Simulation summary

CsMg₃ZnPAs₂ (space group Pmm2), biaxially strained by -0.5% in the (010) plane / DFT-PBEsol / onset of strong absorption (10 per μm): 2.255 eV / reflectance at 589 nm: 33.41 % / refractive index at 589 nm: 3.703 / extinction coefficient at 589 nm: 0.356 / refractive index at 193 nm: 0.982 / extinction coefficient at 193 nm: 1.944